{"compound": "orthorhombic C5H5CuN3O5", "space_group": "Pnma, #62", "method": "r²SCAN+rVV10", "Neel temperature [K]": 11, "mean field temperature [K]": 29, "Curie Weiss temperature [K]": 13, "magnon bandwidth [meV]": 26, "fastest magnon speed [km/s]": 4.3}
{"compound": "orthorhombic Si2SrZn", "space_group": "Cmcm, #63", "method": "r²SCAN", "mean Bader charge (Sr) [e]": 1.36, "mean Bader charge (Zn) [e]": -0.07, "mean Bader charge (Si) [e]": -0.64}
{"compound": "LaYRh4", "space_group": "F-43m", "method": "r²SCAN", "field gradient Vzz (La) [×10²¹ V/m²]": 0.00, "field gradient Vzz (Y) [×10²¹ V/m²]": 0.00, "field gradient Vzz (Rh) [×10²¹ V/m²]": -6.87, "field gradient's asymmetry (Rh)": 0.00}
{"compound": "monoclinic BiBr5Ca4", "space_group": "C2/m, #12", "method": "HSE06", "calculated least direct gap [eV]": 1.85, "calculated band gap with spin-orbit coupling [eV]": 1.59}
{"compound": "KCmTe2", "space_group": "R-3m", "method": "r²SCAN+rVV10", "largest spin moment within a sphere [μB]": 6.85}
{"compound": "α2-Ti3Al(0001) on top of tetragonal LaOF(100), lattice match 2", "method": "r²SCAN+rVV10", "shortest distance across [Å]": 1.92, "interface dipole [eV]": 2.94}
{"compound": "Au2AgSn", "space_group": "Fm-3m", "method": "r²SCAN", "states at the Fermi level [per eV per atom]": 0.22}
{"compound": "garnet-type La3Sc2Ga3O12", "system": "temperature: 300", "method": "Boltzmann equation in PBEsol", "mean width of the phonons, as a share of their frequency, at 300 K by the Boltzmann equation in PBEsol [%]": 1.65}
{"compound": "tetragonal Co4FeGa3", "space_group": "P4/mmm, #123", "method": "PBEsol", "remark": "doubtful", "spin polarisation near the Fermi level [%]": -10.56}
{"compound": "triclinic C4H10I3NZr", "space_group": "P-1, #2", "method": "HSE06", "calculated band gap [eV]": 2.91}
{"compound": "cubic F12Li3Na3Sc2", "space_group": "Ia-3d, #230", "system": "calculated at 300 K", "method": "r²SCAN", "cubic forces at classical thermal displacements percent of harmonic": 23, "four phonon percent of heat carrying phonons scattering": 15, "tunnelling percent of conductivity": 63}
{"compound": "tetragonal FeHf3Rh2", "space_group": "P4/mmm, #123", "method": "r²SCAN", "site moments (Fe) [μB]": 1.67, "site moments (Rh) [μB]": 0.14}
{"compound": "monoclinic Cd3Sb3Tl2", "space_group": "C2/m, #12", "system": "(100) surface plane, TlSb-terminated, with Tl beneath, from the bulk band edges", "method": "r²SCAN+rVV10", "surface ionization energy [eV]": 4.06}
{"compound": "tetragonal Co4Ni4Sc5Si2", "space_group": "I41/a, #88", "system": "(100) surface plane", "method": "RPBE", "remark": "on the ScNi side of (100), nearest to Co and Sc", "barrier to splitting gaseous N2 in RPBE [eV]": 0.09}
{"compound": "monoclinic CaO12P4Sn", "space_group": "C2/c, #15", "method": "HSE06", "calculated band gap [eV]": 5.43}
{"compound": "CuAu7", "space_group": "Fm-3m", "method": "r²SCAN", "bulk modulus [GPa]": 155}
{"compound": "tetragonal Ho2Ni2Sn", "space_group": "P4/mbm, #127", "method": "r²SCAN", "unscreened plasma energy of free electrons [eV]": 4.12, "least unscreened plasma energy over polarisations [eV]": 3.32, "lowest plasmon [eV]": 15.08, "plasmonic quality −ε1/ε2 at 633 nm": 0.13, "sunlight absorbed by an opaque piece [%]": 40, "daylight through a 10 nm film [%]": 25}
{"compound": "orthorhombic C6Ge5W", "space_group": "C222, #21", "system": "at a pressure of 6 GPa", "method": "HSE06", "volume [Å³ per atom]": 12.0}
{"compound": "rhombohedral KPt2S3", "space_group": "R-3m, #166", "system": "conduction electrons", "method": "r²SCAN+SOC", "Seebeck coefficient at 600 K (doping 1e+18 per cm³) [μV/K]": -621, "Seebeck coefficient at 600 K (doping 1e+19 per cm³) [μV/K]": -423, "Seebeck coefficient at 600 K (doping 1e+20 per cm³) [μV/K]": -232, "Seebeck coefficient at 600 K (doping 1e+21 per cm³) [μV/K]": -76}
{"compound": "triclinic Ge2SSe3Y6", "space_group": "P-1, #2", "system": "neutral antisite sulfur on the germanium sublattice (S_Ge), supercell of 36 atoms", "method": "r²SCAN", "density of states within about 0.4 eV of the Fermi level [states/eV per atom]": 0.305}
{"compound": "monoclinic AlO6ScY2", "space_group": "P21/c, #14", "method": "r²SCAN", "field gradient Vzz (Y) [×10²¹ V/m²]": -7.90, "field gradient's asymmetry (Y)": 0.37, "field gradient Vzz (Sc) [×10²¹ V/m²]": -0.80, "field gradient's asymmetry (Sc)": 0.81, "quadrupole coupling size (Sc) [MHz]": 4.23, "highest NQR line (Sc) [MHz]": 0.843}
{"compound": "tetragonal BaF4Pb", "space_group": "P4/mmm, #123", "method": "r²SCAN", "energy of formation [eV per atom]": -3.36}
{"compound": "monoclinic Al2CoPt", "space_group": "P21, #4", "method": "r²SCAN", "net moment [μB per atom]": 0.26}
{"compound": "monoclinic Pb6Se5", "space_group": "C2/m, #12", "system": "(010) surface plane, 12.6 Å thick film", "method": "r²SCAN", "surface energy [J/m²]": 0.30}
{"compound": "tetragonal AsBiCuSr", "space_group": "P4/nmm, #129", "method": "r²SCAN+rVV10", "width of hyperbolic range [eV]": 0.99, "mean interband ε2 from 800 to 2500 nm": 11}
{"compound": "monoclinic La4NiRh", "space_group": "P21/m, #11", "method": "r²SCAN", "interband ε2 (3 eV)": 12, "interband ε2 (5 eV)": 6.1}
{"compound": "hexagonal Ga3Mg3Pd2Rh", "space_group": "P-62m, #189", "system": "cadmium at the magnesium position (Cd_Mg), 1 out of 9", "method": "r²SCAN+SOC", "remark": "doubtful: it includes the strain energy of another functional's geometry", "substitution energy [eV]": 0.65}
{"compound": "monoclinic Ag5Ba2LaS6", "space_group": "C2/m, #12", "system": "self-localized electron", "method": "r²SCAN", "remark": "no self-trapped carrier was found", "trapping energy [eV]": 0.00}
{"compound": "fcc calcium", "system": "spin-restricted", "method": "r²SCAN", "density [g/cm³]": 1.54, "states at Fermi level [per eV per atom]": 1.245, "lab value": "Ca (α, Fm-3m): density = 1.55 g/cm³ (300 K)"}
{"compound": "trigonal BaS3Sr2", "space_group": "P-3m1, #164", "system": "valence-band holes", "method": "HSE06+SOC", "Seebeck coefficient at 900 K (doping 1e+18 per cm³) [μV/K]": 735, "Seebeck coefficient at 900 K (doping 1e+19 per cm³) [μV/K]": 537, "Seebeck coefficient at 900 K (doping 1e+20 per cm³) [μV/K]": 342, "Seebeck coefficient at 900 K (doping 1e+21 per cm³) [μV/K]": 170}
{"compound": "tetragonal Au2BCoMg", "space_group": "P4/mmm, #123", "system": "same cell size and shape as MgCoCu2B", "method": "HSE06", "net moment [μB per atom]": 0.29}
{"compound": "Sn0.244Ca0.756Te", "space_group": "Fm-3m, #225", "system": "random substitutional alloy", "method": "r²SCAN+rVV10", "mixing energy [meV/atom]": 22.0, "interaction parameter [eV per shared site]": 0.238, "density [g/cm³]": 4.83, "volume above Vegard's law [%]": 0.8}